Formula  Functional  Remark  Result
As2S3 bilayer (space group No. 2)  r2SCAN+rVV10  this method failed a lab check: normal stiffness  k_n 60.7 GPa/nm
two-layer TlSiTe3 slab  r2SCAN+rVV10  -  k_n 46.4 GPa/nm; interlayer shear force constant per unit area 13.4 GPa/nm; vertical gap between the layers' outermost atomic centres 3.12 angstrom
bilayer PtS2  r2SCAN+rVV10  -  k_n 41.7 GPa/nm; interlayer shear force constant per unit area 39.8 GPa/nm; vertical gap between the layers' outermost atomic centres 2.74 angstrom
two-layer Nb3TeCl7 slab  r2SCAN+rVV10  this method failed a lab check: normal stiffness  k_n 54.3 GPa/nm
In2Te5 bilayer (space group No. 15)  r2SCAN+rVV10  -  k_n 39.2 GPa/nm; interlayer shear force constant per unit area 11.1 GPa/nm; vertical gap between the layers' outermost atomic centres 2.65 angstrom